First-principles data

Calculations on ZnHf(SO<sub>4</sub>)<sub>3</sub> (R3c) with DFT-r2SCAN yield an average volume per atom of 14.6 Å3/atom.

With PET-MAD-S 1.6 (machine-learned potential), we obtain for ordered Cd<sub>0.75</sub>Zn<sub>0.25</sub>S<sub>0.75</sub>Te<sub>0.25</sub> (Pm) an average volume per atom of 26.0 Å3/atom.